First-principles data

| crystal | symmetry | case | theory | remark | result |
|---|---|---|---|---|---|
| V₃Co₂Pt | No. 123 | - | AM05 | - | enthalpy of formation -0.3 eV atom⁻¹ |
| Ca₂ZnP₂ | No. 194 | - | r²SCAN | - | energy above the convex hull 70 meV per atom; energy of cohesion 3.57 eV atom⁻¹; density ρ 3.11 g/cm³ |
| TeO₃ | No. 167 | - | r2SCAN+rVV10 | - | B0 119 GPa |
| TiV₃C₂P₂ | No. 156 | - | HSE | - | computed energy band gap 0.0 eV |
| MgPd(100) on a hexagonal cadmium sulfide (112̄0) substrate | - | - | r2SCAN+rVV10 | - | shortest film–substrate distance 2.40 angstrom; interface dipole (ID) -0.248 eV |
| melt-quenched amorphous La₁₈.₁₈Hf₁₈.₁₈O₆₃.₆₄ | - | F interstitial defect (Fᵢ) | HSE | this method failed its lab check; a learned potential made the glass | site-to-site spread (1σ) of the (0/-1) transition level above the valence band maximum 0.10 eV |
| interface of gallium antimonide with InGaAs (In fraction 0.9375), pseudomorphic on InAs(001) | - | - | HSE06 with spin–orbit coupling | - | Ec(second layer) - Ec(first layer) -0.910 eV; Ev(first layer) - Ev(second layer) 0.577 eV; computed band gap of the first layer 0.610 eV; computed band gap of the second layer 0.277 eV |
| C₁₄H₁₁CsO₄ | No. 15 | - | HSE | - | computed direct band gap 4.77 eV; computed band gap including spin-orbit coupling 4.77 eV |
| InNiGaF₆ | No. 149 | - | r2SCAN+rVV10 | - | mh* (harmonic average over directions) 1.432 mₑ; largest on-site spin moment 1.752 μ_B |
| (101) CdSnAs₂ surface | No. 115 | half a layer of As termination above CdSn | r2SCAN+rVV10 | - | electron work function 5.1 eV |
| ferroelectric orthorhombic ZrO₂ | - | Zr-site Gd (GdZr) | HSE | 4f levels left out | (+1/-1) CTL above the VBM 0.81 eV; (+1/-1) CTL below the CBM 4.70 eV |
| KMgBi | No. 129 | mobile electrons | HSE06 with spin–orbit coupling | - | maximum power factor divided by relaxation time at 300 K 1.0 ×10¹⁰ W/(m K² s); maximum power factor divided by relaxation time at 600 K 2.8 ×10¹⁰ W/(m K² s); maximum power factor divided by relaxation time at 900 K 7.0 ×10¹⁰ W/(m K² s) |